Simulation summary

tetragonal CuCo (space group P4/mmm) by PET-OMat-S (machine-learned potential) -> unit cell volume 22.82 Å³, number of atoms in the cell 2
cubic SnAuLi₂ (space group F4̄3m) by r²SCAN -> unit cell volume (Z = 4) 271.8 Å³
Cd3Zn3STe5 (space group Cm) by GGA-PBEsol -> unit cell volume (Z = 2) 701.8 Å³
tetragonal SnIn (space group I4₁/amd) by SOGGA -> unit cell volume (Z = 4) 204.3 Å³